First-principles data

Q: What does r2SCAN give for NiPtRh6 (space group P4/mmm, tetragonal)?
A: The convex hull distance ΔE_hull is 45 meV/atom, the cohesive energy per atom is 5.36 eV/atom, the density of states at the Fermi level is 1.18 per eV per atom, the Sommerfeld constant without mass enhancement is 22.16 mJ/(mol K²), the crystallographic density Dx is 13.23 g/cc and the E_form (SOC) is 0.008 eV/atom.

Task: estimate the r2SCAN result for Zr5N2 (space group C2/c).
Answer: convex hull distance ΔE_hull 17 meV/atom, cohesive energy per atom 6.60 eV/atom, density of states at the Fermi level 0.58 per eV per atom, Sommerfeld constant without mass enhancement 9.52 mJ/(mol K²) and crystallographic density Dx 6.62 g/cc

Task: estimate the r2SCAN result for Ge3LaMn5 (space group Cmcm, orthorhombic).
Answer: convex hull distance ΔE_hull 39 meV/atom, cohesive energy per atom 3.92 eV/atom, density of states at the Fermi level 0.56 per eV per atom, Sommerfeld constant without mass enhancement 11.88 mJ/(mol K²) and crystallographic density Dx 6.48 g/cc

Q: What does r2SCAN give for CoRh3Zn2 (space group P4/mmm, tetragonal)?
A: The convex hull distance ΔE_hull is 8 meV/atom, the cohesive energy per atom is 4.29 eV/atom, the density of states at the Fermi level is 0.46 per eV per atom, the Sommerfeld constant without mass enhancement is 6.48 mJ/(mol K²) and the crystallographic density Dx is 10.42 g/cc.

Task: estimate the r2SCAN result for Sr4Pd4Si (space group P42/n).
Answer: convex hull distance ΔE_hull 73 meV/atom, cohesive energy per atom 3.75 eV/atom, density of states at the Fermi level 0.45 per eV per atom, Sommerfeld constant without mass enhancement 9.63 mJ/(mol K²) and crystallographic density Dx 5.56 g/cc

Q: What does r2SCAN give for NbFe (space group Pm-3m)?
A: The convex hull distance ΔE_hull is 91 meV/atom, the cohesive energy per atom is 5.49 eV/atom, the density of states at the Fermi level is 0.84 per eV per atom, the Sommerfeld constant without mass enhancement is 3.98 mJ/(mol K²) and the crystallographic density Dx is 8.46 g/cc.

Task: estimate the r2SCAN result for AgIn5Y (space group P4/mmm, tetragonal).
Answer: convex hull distance ΔE_hull 38 meV/atom, cohesive energy per atom 3.00 eV/atom, density of states at the Fermi level 0.39 per eV per atom, Sommerfeld constant without mass enhancement 6.37 mJ/(mol K²) and crystallographic density Dx 7.43 g/cc

Task: estimate the r2SCAN+rVV10 result for YSc2Te (space group Cmcm).
Answer: convex hull distance ΔE_hull 39 meV/atom, cohesive energy per atom 4.57 eV/atom, density of states at the Fermi level 0.77 per eV per atom, Sommerfeld constant without mass enhancement 7.24 mJ/(mol K²), crystallographic density Dx 5.02 g/cc and E_form (SOC) -0.748 eV/atom